Simulation summary

At the r2SCAN level, C3Ti2Zr [Immm] shows a volume of the unit cell (12 atoms) of 134.0 Å³ and a volume per atom of 11.17 Å³. At the LDA level, Mg2Pb3 [R-3m] shows a volume of the conventional unit cell (hexagonal axes) of 391.2 Å³, a number of atoms in the cell of 15 and a volume per atom of 26.08 Å³. According to r2SCAN, Ag2Cl2F2Pd [Cmce] has a cell volume (Z = 4) of 538.4 Å³. According to PBE0, InSb2S4Cl [C2/m] has a unit cell volume (32 atoms) of 818.9 Å³ and a volume per atom of 25.59 Å³.